DFT results

- CaMg2AsP in P2_1/c: DFT-r2SCAN net moment m per formula unit 0.00 μ_B
- CrNiSTe in P3m1: DFT-PBEsol (remark: another spin order may be lower) net moment m per formula unit 2.24 μ_B
- YbCu5 in P6/mmm: BEEF-vdW net moment m per formula unit 0.00 μ_B
- Ag2AlFeS4 in I-4: DFT-r2SCAN (remark: another spin order may be lower) net moment m per formula unit 5.00 μ_B
- Tl2TiF6 in P63mc: DFT-r2SCAN net moment m per formula unit 0.00 μ_B
- AlSbO4 in Pnc2: DFT-PBE net moment m per formula unit 0.00 μ_B
- MnO(OH) in Pc: r2SCAN+U net moment m per formula unit 4.0 μ_B
- Pr4Cu3Bi8 in P-4m2: DFT-r2SCAN (remark: 4f moments left out) net moment m per formula unit 0.00 μ_B